{"formula": "iron(II) oxide", "sg": "C2/m, no. 12", "xc": "PBE", "cell volume [Å³]": 202.5, "number of formula units Z": 10, "volume per atom [Å³]": 10.13}
{"formula": "MgY2GeS6", "sg": "P-6m2, no. 187", "xc": "LDA", "conventional cell volume (10 atoms) [Å³]": 223.4}